Computed values

crystal  symmetry  case  theory  remark  result  experiment
Cd3 Ge2 La8 Mg3  I4/mmm  -  PBEsol  -  formation energy per atom -0.35 eV/atom  -
C3 Nb4 Si3 Ti2  C2/c  -  r2SCAN  -  density of electronic states at εF 0.46 per eV per atom  -
low-temperature argyrodite Li6AsS5I  -  -  r2SCAN  -  Pugh's ratio B/G 1.77; P-wave velocity VP 4.40 km s⁻¹; transverse speed of sound 2.50 km s⁻¹; average sound velocity 2.78 km s⁻¹; T_Debye 301 K; minimum phonon thermal conductivity 0.69 W/mK  -
Cr1 F12 Ta2  P-1  -  r²SCAN+U+rVV10  -  Cr spin moment magnitude (with SOC) 3.15 Bohr magnetons; total spin moment M_spin with spin–orbit coupling (SOC) 4.00 μB per formula unit  -
C1 Mn3 N1 Zn1  P-3m1  -  r2SCAN  -  Mn 3d PDOS at EF (states/eV/Mn atom) 0.44; Zn 3d PDOS at EF (states/eV/Zn atom) 0.008; C 2p PDOS at EF (states/eV/C atom) 0.11; N 2p PDOS at EF (states/eV/N atom) 0.15  -
B1 O3 Sb1 Sr3  P63/mmc  temperature: 600 K  r2SCAN  -  phonon frequency below which 50% of the heat is carried 55 cm⁻¹; phonon frequency below which 90% of the heat is carried 143 cm⁻¹  -
Cd2 Hg1 Mg2 Se5  Imm2  -  PBEsol+D3  -  atomic volume 26.5 A^3/atom  -
Pb3 Po4 Sr1  Pm-3m  -  PET-MAD-S 1.6 (machine-learned potential)  -  atomic volume 37.8 A^3/atom  -
Co3 Ni1 V2  Cmmm  -  LDA  -  mean density of states in a window of roughly ±0.2 eV centred on EF 1.158 states/eV per atom  -
loellingite iron diarsenide  -  -  r2SCAN  -  formation energy per atom -0.13 eV/atom  formation enthalpy = -44 kJ/mol (orthorhombic)
BaSrTe4  P4/nbm  holes  r²SCAN+SOC  The undoped crystal's own electrons and holes change the coefficient by 10 μV/K or more up to 10¹⁸ per cm³ at 600 K and up to 10¹⁹ at 900 K, and the second set's often at heavier doping and lower temperature too. Those values hang on the gap, and on giving electrons and holes the same relaxation time. r2SCAN usually makes a gap too narrow. HSE06 gives these bands a gap of 0.94 eV  thermoelectric power (TEP) at 600 K with doping of 1e+18 per cubic centimetre 423 μV/K; thermoelectric power (TEP) at 600 K with doping of 1e+19 per cubic centimetre 306 μV/K; thermoelectric power (TEP) at 600 K with doping of 1e+20 per cubic centimetre 133 μV/K; thermoelectric power (TEP) at 600 K with doping of 1e+21 per cubic centimetre 45 μV/K  -
Fe1 K2 Na1 O3  Cmme  (0 0 1)-oriented surface, terminated by a half-occupied layer of Na over K, from the bulk band edges  HSE06  -  CBM depth below vacuum -0.80 eV  -